First-principles data

Crystal	Symmetry	Functional	Result
zinc blende InP	No. 216	GFN1-xTB (tight binding)	cell volume V (Z = 4) 213.3 Å³
PbThTeO$_{6}$	No. 19	GGA-PBEsol	volume of the unit cell (36 atoms) 534.6 Å³; volume per atom 14.85 Å³
Hf3TaC4	Pm-3m	PET-MAD-S 1.6 (machine-learned potential)	cell volume 96.59 Å³; number of formula units Z 1; volume per atom 12.07 Å³
HfZr$_{2}$Rh	No. 123	r²SCAN	cell volume V (4 atoms) 80.08 Å³
monoclinic BiVO4	C2/c	SevenNet-0 (machine-learned potential)	cell volume V (24 atoms) 306.2 Å³
SrPd$_{2}$AuGa$_{2}$	No. 74	r²SCAN	unit cell volume 459.1 Å³; number of formula units Z 4
CsAcF$_{4}$	No. 123	PBEsol+SOC	cell volume V 123.2 Å³; number of atoms in the cell 6
cubic BAs	-	GFN1-xTB (tight binding)	unit cell volume 104.5 Å³; number of formula units Z 4; volume per atom 13.06 Å³